DFT results

At the r²SCAN level, VMoSi (#189) shows an elastic constant (C11) of 369 GPa, an elastic constant (C12) of 167 GPa, an elastic constant (C13) of 167 GPa, an elastic constant (C33) of 332 GPa and an elastic constant (C44) of 132 GPa.

At the r²SCAN+rVV10 with HSE06 band edges level, SnS (100) (Pnma) covered by Cs2TeBr6 (111) (Fm-3m) shows a valence offset (film less substrate) of -1.70 eV.

At the r²SCAN+rVV10 level, CsAlWSi2N5 (#156) shows a volume of 20.7 Å³/atom.

At the r²SCAN level, lanthanum gadolinium oxide (#62) shows a shear modulus of 58.0 GPa, a Young's modulus of 153 GPa, a Poisson ratio of 0.32, a density of 7.24 g/cm³, a hydrostatic bulk modulus of 136 GPa and a universal anisotropy index of 0.18.

According to r²SCAN, CaAgAu2Zn2 (P-3m1) has a states at the Fermi level per eV per atom of its element (Ca 3d) of 0.34, a states at the Fermi level per eV per atom of its element (Ag 4d) of 0.037, a states at the Fermi level per eV per atom of its element (Au 5d) of 0.049 and a states at the Fermi level per eV per atom of its element (Zn 3d) of 0.005.

According to r²SCAN+rVV10, a-GeSiAsSe (atomic ratio Ge:Si:As:Se = 9:10:27:54) (remark: a learned potential made the glass; this method failed its lab check; its conductivities tend to be low) has a Allen-Feldman thermal conductivity at 300 K of 0.141 W/(m K) and a thermal diffusivity at 300 K of 0.109 mm²/s.

According to HSE06, Cu2MnCl4 (#65) has a calculated least direct gap of 3.33 eV.

According to r²SCAN+rVV10, osmium(IV) bromide(010) (#61) (top layer half a layer of Br, then half a layer of Br and Os) has an outer atoms move out from slab middle (Br) of 0.02 Å.

According to r²SCAN, Ti5Te8(31-2) (#12) has a work function of 4.38 eV.

According to r²SCAN, Co4H (#164) has a density of 8.84 g/cm³, a cohesive energy of 4.20 eV/atom and a states at Fermi level of 0.66 per eV per atom.

According to r²SCAN+rVV10, Ca6RhSb2 (#189) has a mean Bader basin volume (Ca) of 16.5 Å³, a mean Bader basin volume (Rh) of 55.7 Å³ and a mean Bader basin volume (Sb) of 53.3 Å³.

According to r²SCAN, Cs2Cu2TiSe4 (#132) has an energy of formation of -1.14 eV/atom.

At the r²SCAN+U, scaled to measurement level, LiCaLaWO6 (#4) shows an energy of Mn²⁺'s emission from r2SCAN+U of 1.97 eV.

At the r²SCAN+rVV10 level, TlTmS2 (#166) shows a rms displacement at 298 K (Tl, c) of 0.159 Å, a rms displacement at 298 K (Tl, perpendicular to c) of 0.142 Å, a rms displacement at 298 K (Tm, c) of 0.096 Å, a rms displacement at 298 K (Tm, perpendicular to c) of 0.080 Å, a rms displacement at 298 K (S, c) of 0.094 Å and a rms displacement at 298 K (S, perpendicular to c) of 0.090 Å.

According to r²SCAN, BaSr2Ge3O9 (#2) (300 K) has a lattice thermal conductivity of 1.6 W/(m K), an isotopically pure lattice thermal conductivity of 1.6 W/(m K), a lattice thermal conductivity in 100 nm grains of 1.3 W/(m K), a lattice thermal diffusivity of 0.76 mm²/s, an isochoric heat capacity of 2.07 MJ/(m³ K) and a heat capacity weighted anharmonic linewidth percent of frequency of 2.8.

At the r²SCAN+U+rVV10 level, Sn2Sb2O6(C2O4) (C2/m) shows a density of 4.91 g/cm³.